First-principles data

Within PBEsol, epsilon-FeSi (P213) (at 4.5 GPa) is found to have a volume of 10.5 Å³/atom.
Ir3Pt (P-6m2) was studied in PET-OMAD-S (machine-learned potential), where its volume equals 14.3 Å³/atom.
Within HSE06, AsOCl (P4/nmm, #129) is found to have a calculated E_gap of 2.64 eV.
Within PBE, Cr5S7Cl (R3m) is found to have a maximum local moment m_max of 2.76 μB, a saturation magnetic polarisation Js of 0.00 T and a lowest energy among non-FM spin configurations, referenced to FM of -18 meV per magnetic atom.
W2B2O9 (Cmm2, #35) was studied in r²SCAN, where its magnetic moment per atom equals 0.00 μB per atom.
Mn2TiSi6 (C222, #21) was studied in r²SCAN, where its heat of formation equals -0.25 eV atom⁻¹.
Within rev-vdW-DF2, InCdBaH (P4/nmm, #129) is found to have a formation energy with respect to competing phases of 59 meV per atom and a DOS at EF of 0.44 per eV per atom.
FeCsSeS (C2/m, #12) was studied in r2SCAN+rVV10, where its heat of formation equals -1.05 eV atom⁻¹.
Within at 0 K, LDA, KNbSiO5 (P41) is found to have a largest linear electro-optic coefficient at constant strain of 13.20 pm/V, a largest product of refractive index cubed and clamped Pockels coefficient of 100.6 pm/V and a maximum ratio of clamped n³r to the dielectric constant in the field direction of 4.34 pm/V.
Within HSE06, RbTaP2O8 (R-3, #148) is found to have a calculated E_gap of 5.43 eV.
SrCaTe2O6 (P-1) was studied in r²SCAN, where its mean effective mass m* of the heavier charge carrier equals 4.75 mₑ and its average effective mass m* of the heavier charge carrier relative to that of the lighter one equals 3.21.
The (111) surface plane of antifluorite K2S (8.3 Å thick) was studied in HSE06@PBE, where its surface IP equals 3.98 eV.
BaLaOs2N4 (P4/mmm) was studied in PBEsol, where its volume equals 14.9 Å³/atom.
A neutral O vacancy in SiO2 (P3121) (27-atom cell, Si-rich) was studied in LDA, where its formation enthalpy equals 1.07 eV.
Within PBE, IrCu (P-3m1, #164) is found to have a lowest q = 0 optical phonon frequency ν_opt (minus sign if imaginary) of 73.28 1/cm.
WLaO3 (Pnma, #62) was studied in r2SCAN+U, where its volume equals 13.5 Å³/atom.
Heusler GaNi2Ti (Fm-3m, #225) was studied in revTPSS, where its DOS within ~0.2 eV of EF equals 0.817 states/eV per atom and its Fermi-surface average of vF equals 2.799 10⁵ m/s.
Within r²SCAN, PbNi2Lu2 (Cmmm, #65) is found to have a heat of formation of -0.52 eV atom⁻¹.
Within r²SCAN, Rh2LuAs2 (I4/mmm, #139) is found to have a maximum local moment m_max of 0.35 μB, a saturation magnetic polarisation Js of 0.00 T, an absolute spin polarisation at the Fermi level of 0.0 % and a lowest energy among non-FM spin configurations, referenced to FM of -5 meV per magnetic atom.
CsHg4Bi3 (P4/mmm) was studied in PBE, where its mass per unit volume equals 9.23 g/cm³, its formation energy with respect to competing phases equals 51 meV per atom, its atomization energy per atom equals 1.22 eV atom⁻¹ and its DOS at EF equals 0.50 per eV per atom.
The (10-12) surface of MgPt2Si (P63/mmc) was studied in r²SCAN, where its WF equals 4.14 eV.
Within optB86b-vdW, CdNH3I2 (R3m, #160) is found to have an E_exfol of 38.2 meV/Å^2.
Within r2SCAN+rVV10, W2SnPbO8 (P1, #1) is found to have a calculated Eg^dir of 3.00 eV.
Co3La2Rb7 (R-3m, #166) was studied in r²SCAN, where its volume equals 60.5 Å³/atom.